Formula  Symmetry  System  Functional  Result
HgSbAs  R3m  121Sb Mössbauer spectrum  r2SCAN+rVV10  Sb IS vs. InSb -2.82 mm/s; e²qQ for Sb 4.76 mm/s; EFG V_zz (Sb) -10.9 ×10²¹ V/m²; antimony electric field gradient (EFG) asymmetry parameter 0.00
Ca4Rh7Sb6  Im-3m  121Sb Mössbauer spectrum  r2SCAN  Sb IS vs. InSb 1.42 mm/s; e²qQ for Sb -2.99 mm/s; EFG V_zz (Sb) 6.82 ×10²¹ V/m²; antimony electric field gradient (EFG) asymmetry parameter 0.00
SbO(AsO4)  P212121  121Sb Mössbauer spectrum  r2SCAN  Sb IS vs. InSb 8.90 mm/s; e²qQ for Sb -3.30 mm/s; EFG V_zz (Sb) 7.52 ×10²¹ V/m²; antimony electric field gradient (EFG) asymmetry parameter 0.57
La2Ni4Sn3Sb  P-4m2  121Sb Mössbauer spectrum  r2SCAN  Sb IS vs. InSb 1.19 mm/s; e²qQ for Sb 7.67 mm/s; EFG V_zz (Sb) -17.5 ×10²¹ V/m²; antimony electric field gradient (EFG) asymmetry parameter 0.00
ScSb3Te6  R-3m  121Sb Mössbauer spectrum  r2SCAN+rVV10  Sb IS vs. InSb -6.05 mm/s; e²qQ for Sb 1.17 mm/s; EFG V_zz (Sb) -2.68 ×10²¹ V/m²; antimony electric field gradient (EFG) asymmetry parameter 0.86
RbKAuSb  Ama2  121Sb Mössbauer spectrum  r2SCAN+rVV10  Sb IS vs. InSb 1.01 mm/s; e²qQ for Sb 6.00 mm/s; EFG V_zz (Sb) -13.7 ×10²¹ V/m²; antimony electric field gradient (EFG) asymmetry parameter 0.00
Zr2Pd9Sb  P4/mmm  121Sb Mössbauer spectrum  r2SCAN  Sb IS vs. InSb 0.74 mm/s; e²qQ for Sb -2.21 mm/s; EFG V_zz (Sb) 5.04 ×10²¹ V/m²; antimony electric field gradient (EFG) asymmetry parameter 0.00
IrSbAs  P21/c  121Sb Mössbauer spectrum  r2SCAN  Sb IS vs. InSb 0.33 mm/s; e²qQ for Sb -5.53 mm/s; EFG V_zz (Sb) 12.6 ×10²¹ V/m²; antimony electric field gradient (EFG) asymmetry parameter 0.85
BiSbTe  Pnma  121Sb Mössbauer spectrum  r2SCAN+rVV10  Sb IS vs. InSb -2.65 mm/s; e²qQ for Sb 5.22 mm/s; EFG V_zz (Sb) -11.9 ×10²¹ V/m²
half-Heusler LiAuSb  -  121Sb Mössbauer spectrum  r2SCAN  Sb IS vs. InSb 0.43 mm/s; e²qQ for Sb 0.00 mm/s
Au7In2SnSb2  C2/m  121Sb Mössbauer spectrum  r2SCAN  Sb IS vs. InSb -2.28 mm/s; e²qQ for Sb -4.45 mm/s; EFG V_zz (Sb) 10.2 ×10²¹ V/m²; antimony electric field gradient (EFG) asymmetry parameter 0.47
SnSbAs  P3m1  121Sb Mössbauer spectrum  r2SCAN+rVV10  Sb IS vs. InSb -2.51 mm/s; e²qQ for Sb -0.27 mm/s; EFG V_zz (Sb) 0.62 ×10²¹ V/m²; antimony electric field gradient (EFG) asymmetry parameter 0.00
KUSbO6  Ima2  121Sb Mössbauer spectrum  r2SCAN  Sb IS vs. InSb 8.29 mm/s; e²qQ for Sb 1.16 mm/s; EFG V_zz (Sb) -2.65 ×10²¹ V/m²; antimony electric field gradient (EFG) asymmetry parameter 0.46